First-principles data

| Compound | Symmetry | Method | Volume [Å³/atom] |
|---|---|---|---|
| VFeB | Cmcm, orthorhombic | r2SCAN | 10 |
| ScAu2Ga | Amm2 | r2SCAN | 19 |